Simulation summary

MACE-MPA-0+D3(BJ) (machine-learned potential) predicts that Ba2SrTi3O9 (space group P3m1) has a conventional cell volume of 191.2 Å³, a number of atoms in the cell of 15 and a volume per atom of 12.75 Å³. DFT-LDA gives Ag4IrCu (space group #97) a volume of the unit cell of 190.8 Å³ and a number of atoms in the cell of 12. r2SCAN+D3(BJ) predicts that Ca4AsSe2Cl (space group #139) has a unit cell volume (Z = 2) of 409.7 Å³. r2SCAN meta-GGA gives Ni5CuP4 (space group #119) a unit cell volume (Z = 2) of 269.4 Å³.